First-principles data

Crystal & Symmetry & Functional & Result \\
\hline
TiNi2Ga2 & Pmmn & r2SCAN & mean Bader charge (Ti) 1.41 e; mean Bader charge (Ni) -0.79 e; mean Bader charge (Ga) 0.09 e \\
Ca2LaZn2Ge2 & R-3m & r²SCAN+rVV10 & mean Bader charge (Ca) 0.92 e; mean Bader charge (La) 1.44 e; mean Bader charge (Zn) -0.37 e; mean Bader charge (Ge) -1.27 e \\
La$_{2}$RhCuAu & No. 11 & r2SCAN & mean Bader charge (La) 1.38 e; mean Bader charge (Rh) -1.26 e; mean Bader charge (Cu) -0.20 e; mean Bader charge (Au) -1.30 e \\
AuInGa$_{4}$ & No. 12 & r2SCAN & mean Bader charge (Au) -0.99 e; mean Bader charge (In) 0.55 e; mean Bader charge (Ga) 0.11 e \\
PtCu$_{4}$ & No. 87 & r2SCAN & mean Bader charge (Pt) -0.73 e; mean Bader charge (Cu) 0.18 e \\
EuAu2Cl8 & I422 & r²SCAN+rVV10 & mean Bader charge (Eu) 1.81 e; mean Bader charge (Au) 0.84 e; mean Bader charge (Cl) -0.44 e \\
Bi2CuTiO6 & P21/c & r²SCAN+U & mean Bader charge (Bi) 1.98 e; mean Bader charge (Cu) 1.23 e; mean Bader charge (Ti) 2.35 e; mean Bader charge (O) -1.26 e \\
Ba$_{3}$Ga$_{2}$Al$_{2}$ & No. 71 & r2SCAN & mean Bader charge (Ba) 1.14 e; mean Bader charge (Ga) -1.76 e; mean Bader charge (Al) 0.05 e \\
Cs$_{2}$CaCd$_{2}$Se$_{4}$ & No. 12 & r²SCAN+rVV10 & mean Bader charge (Cs) 0.79 e; mean Bader charge (Ca) 1.50 e; mean Bader charge (Cd) 0.70 e; mean Bader charge (Se) -1.12 e \\
Na2TiSb2S6 & C2/m & r2SCAN & mean Bader charge (Na) 0.87 e; mean Bader charge (Ti) 1.86 e; mean Bader charge (Sb) 1.35 e; mean Bader charge (S) -1.05 e \\
Sr2Re6S11 & R-3c & r2SCAN & mean Bader charge (Sr) 1.60 e; mean Bader charge (Re) 0.99 e; mean Bader charge (S) -0.83 e \\
type-I clathrate tin & No. 223 & r2SCAN & mean Bader charge (Sn) 0.00 e \\